Computed values

Calculations on Cu2Br3F [C2/m, No. 12] with HSE06 yield a computed lowest direct bandgap of 1.77 eV.
With HSEsol, we obtain for RbMg3AuTe4 [R-3m, No. 166] a formation enthalpy of -0.90 eV atom⁻¹.
Calculations on ordered Cu3Ga0.5Al0.5 [P-6m2, No. 187] with r²SCAN yield a modulus of elasticity in shear of 53.2 GPa, a tensile modulus of 143 GPa, a Poisson's ratio of 0.34, a mass per unit volume of 8.20 g/cm3, a B of 150 GPa and a universal anisotropy factor AU of 0.41.
With r2SCAN+U, we obtain for Ba2Ti2O5 [Pmmm, No. 47] a Ba 5d PDOS at EF (states/eV/Ba atom) of 0.051, a Ti 3d PDOS at EF (states/eV/Ti atom) of 0.50 and an O 2p PDOS at EF (states/eV/O atom) of 0.015.
With r²SCAN, we obtain for GdInO3 [P6_3cm, No. 185] an E_hull of 0.0 meV atom⁻¹, a cohesive energy of the solid of 5.78 eV atom⁻¹ and a mass per unit volume of 7.38 g/cm3.
Calculations on the H interstitial (H_i) in LaAg3P2S8 [C2/c, No. 15] with r2SCAN with HSE06 band edges yield a (+1/-1) transition level above the valence band of 1.75 eV and a (+1/-1) transition level below the conduction band of 1.29 eV.
Calculations on ordered Sn0.5Si3.5C [Cm, No. 8] with MACE-MPA-0 (machine-learned potential) yield a VRH shear modulus G of 40.81 GPa, a Young's modulus E in the Hill approximation of 106.1 GPa, a Poisson's ratio (Voigt–Reuss–Hill average) of 0.300, a Vickers hardness (empirical model) of 6.162 GPa, an isotropic aggregate VP of 6.609 km s⁻¹ and a polycrystalline shear wave velocity of 3.535 km s⁻¹.
With r²SCAN, we obtain for Mg6Ag10Zn [P-31m, No. 162] a mean net atomic charge of Mg from Bader analysis of 1.55 e, a mean net atomic charge of Ag from Bader analysis of -0.88 e and a mean net atomic charge of Zn from Bader analysis of -0.52 e.